According to HSEsol, B2 RuGa in Pm-3m has a spin moment of Ru of 0.22 μB.